Simulation summary

r2SCAN run on cadmium tin diphosphide chalcopyrite, temperature: 300 finished: lattice thermal conductivity along c at 300 K by the Boltzmann equation in r2SCAN = 17.56 W/(m K); vs observed: thermal conductivity = 14 W/(m K) (chalcopyrite, 300 K)
r2SCAN+rVV10 run on ordered In0.2Al0.8As [I-4m2], temperature: 300 finished: lattice thermal conductivity along c at 300 K by the Boltzmann equation in r2SCAN = 14.22 W/(m K)
r2SCAN run on Cu2CdGeS4 (copper cadmium germanium sulfide) [I-42m], temperature: 300 finished: lattice thermal conductivity along c at 300 K by the Boltzmann equation in r2SCAN = 4.37 W/(m K)
r2SCAN run on BaPo [Fm-3m], temperature: 300 finished: lattice thermal conductivity along c at 300 K by the Boltzmann equation in r2SCAN = 5.58 W/(m K)